We ran Boltzmann equation in the hybrid HSE06, with Sn's mass set to 47.9 on La2SnO5 (Pnma, #62) (temperature: 300, mass of: Sn, mass: 47.9) and found that its orientationally averaged κ_ph at T = 300 K from the BTE with HSE06 force constants and an artificial mass for one element is 4.81 W/mK, its lattice thermal conductivity along the most conductive direction at 300 K from the Boltzmann transport equation (HSE06, atomic mass of one element changed) is 7.32 W/mK, its lowest directional κ_L at 300 K from the HSE06 phonon Boltzmann transport equation with one element's mass modified is 3.53 W/mK, its HSE06 BTE anisotropy factor of κ_lat (max/min over directions) at T = 300 K with the mass of one atomic species changed is 2.07, its directionally averaged lattice thermal conductivity of the isotopically pure crystal at 300 K from the Boltzmann transport equation using HSE06, with an altered atomic mass for one element is 4.82 W/mK and its average fractional linewidth Γ/ω at T = 300 K from the HSE06 phonon BTE with a fictitious mass for one atomic species is 2.49 %.